Simulation summary

PBEsol run on ScAl3 (Pm-3m), on the lattice of RhAl3 finished: ħω_p (directional average) = 6.195 eV, orientation-averaged ρλ product = 11.89 10⁻¹⁶ Ω m², ν (Hill average) = 0.217, longitudinal wave speed cL in a polycrystal = 9.541 km/s, speed of sound (shear waves, polycrystal) = 5.733 km/s, elastic Debye temperature θD = 780.0 K [observed: unstrained ScAl3 (L1_2, Pm-3m): Poisson's ratio = 0.22 (298 K)]